Calculated properties

At the r2SCAN+rVV10 level, NbSe2Cl2 (#2) (at 300 K) shows a frequency below which heat is carried in 100 nm grains (50%) of 48 cm-1 and a frequency below which heat is carried in 100 nm grains (90%) of 88 cm-1.
According to r²SCAN, SrNiGe2 (#63) has an elastic constant (C11) of 115 GPa, an elastic constant (C12) of 48.5 GPa, an elastic constant (C13) of 38.5 GPa, an elastic constant (C22) of 137 GPa, an elastic constant (C23) of 70.1 GPa and an elastic constant (C33) of 141 GPa.
At the r²SCAN level, Y2SnSi2 (#127) shows an electrons per atom (filled shells, Y 4d) of 2.2, a band centre from the Fermi level (filled shells, Y 4d) of -2.78 eV, an electrons per atom (filled shells, Sn 5s) of 1.5, a band centre from the Fermi level (filled shells, Sn 5s) of -7.25 eV, an electrons per atom (filled shells, Sn 5p) of 2.6 and a band centre from the Fermi level (filled shells, Sn 5p) of -3.52 eV.
At the r2SCAN shifted to the HSE06 gap level, K2Bi(CO3)(PO4) (#11) shows a refractive index at 589 nm (along b) of 1.66, a refractive index at 589 nm (at 29° from a) of 1.67 and a refractive index at 589 nm (at 31° from c) of 1.71.
At the r²SCAN level, Sc5Sn2Si2 (#64) shows an elastic constant (C11) of 164 GPa, an elastic constant (C12) of 42.2 GPa, an elastic constant (C13) of 40.2 GPa, an elastic constant (C22) of 144 GPa, an elastic constant (C23) of 45.5 GPa and an elastic constant (C33) of 145 GPa.
According to r²SCAN, SrCaAgF5 (#14) has a net magnetic moment of 0.00 μB/atom.
At the PBEsol level, YSc2GaN4 (#65) (-2.4% biaxial strain in the (001) plane, other dimensions held) shows a lowest optical phonon at the zone centre (negative if imaginary) of 113.1 cm⁻¹.
According to HSE06, K3TeF7 (#8) has a calculated band gap of 5.76 eV.
According to r2SCAN+D3(BJ), SiH3Cl (#36) (remark: doubtful) has a hole mass (harmonic mean over directions) of 1.593 m_e.
According to PBEsol, RbMg6(BF4)F12 (#12) has a calculated least direct gap of 6.61 eV.
According to r2SCAN with HSE06 band edges, an interstitial N atom (N(i)) in alpha-quartz SiO2 (in the growth that favours it most) (remark: further charges may be stable) has a formation energy with Fermi level in mid gap of 5.54 eV.
At the r2SCAN+rVV10 level, BaTiO3 (110) (P4mm) deposited on PrCuS2 (110) (P2_1/c) shows a work of separation of 1.02 J/m², a shortest distance across of 2.07 Å and an interface dipole of -0.90 eV.
At the r²SCAN level, La3Pd2Zn2Si4 (#71) shows a resistivity times mean free path along worst axis of 30.6 ×10⁻¹⁶ Ω m².
According to r2SCAN+rVV10, BaSrSb4 (#6) has a mean Bader basin volume (Ba) of 28.3 Å³, a mean Bader basin volume (Sr) of 20.4 Å³ and a mean Bader basin volume (Sb) of 38.2 Å³.
At the r²SCAN level, Mg6Pd2In (Immm) shows a permittivity at 633 nm (ε1) of -21 and a permittivity at 633 nm (ε2) of 15.
At the r²SCAN level, HfTaN (P3m1) shows a bulk modulus of 245 GPa.
At the r2SCAN+rVV10 level, Ba5PtSe4 (I4/mmm) (at 300 K) shows a median free path (heat carriers) of 24 nm, a median speed (heat carriers) of 1.5 km/s and a median lifetime (heat carriers) of 15 ps.
According to r2SCAN+rVV10, monoclinic VTe2 (#12) (remark: the magnetic order is undecided) has a net magnetic moment of 0.50 μB/atom.
At the HSE06 level, TaTi2W3 (Amm2) shows an elastic Debye temperature of 282.9 K.
According to r2SCAN+SOC, C8H8O2S2 (P-1) has a r2SCAN gap with the coupling of 1.27 eV.
At the CHGNet 0.3.0 (machine-learned potential) level, YNbO4 (#13) (+2.4% uniaxial strain along [100]) shows a lowest optical phonon at the zone centre (negative if imaginary) of 119.8 cm⁻¹.
According to r²SCAN, langasite-type Ba3Zn3(TeO6)(PO4)2 has a shear modulus of 36.8 GPa, a Young's modulus of 97.0 GPa, a Poisson ratio of 0.32, a density of 5.14 g/cm³, a hydrostatic bulk modulus of 85.4 GPa and a universal anisotropy index of 0.36.
According to r²SCAN, La2Fe5Si4 (#69) has an elastic constant (C44) of 86.2 GPa, an elastic constant (C55) of 73.6 GPa and an elastic constant (C66) of 57.9 GPa.
At the r2SCAN+rVV10 level, C12H8CdN2O4S (P-421m) shows a mean electron effective mass of 17.00 m_e.